Simulation summary

ordered Cd₀.₅Hg₀.₅Se [I4̄2d, no. 122]
functional: PET-OMAD-S (machine-learned potential)
unit cell volume: 455.4 Å³
number of atoms in the cell: 16

InCuO [P4222]
functional: MACE-MPA-0 (machine-learned potential)
unit cell volume (12 atoms): 224.6 Å³
volume per atom: 18.71 Å³

Sn3Si5 [R3m]
functional: HSEsol
unit cell volume (hexagonal axes): 594.3 Å³
number of formula units Z: 3

Sn₃S₂Se₄ [R3, no. 146]
functional: PET-MAD-S 1.6+D3(BJ) (machine-learned potential)
unit cell volume (hexagonal axes, Z = 3): 674.4 Å³

LaFCl₂ [R3m, no. 160]
functional: HSE06+D3
unit cell volume (hexagonal axes, 12 atoms): 294.1 Å³

Sc₁₀SbAs₇Se₂ [Pm, no. 6]
functional: HSE06
unit cell volume: 417.0 Å³
number of formula units Z: 1

BaTe3 [P-421m]
functional: r2SCAN
unit cell volume: 289.5 Å³
number of formula units Z: 2

ordered In₀.₅Al₀.₅Sb [P4̄m2, no. 115]
functional: r2SCAN
unit cell volume: 128.9 Å³
number of atoms in the cell: 4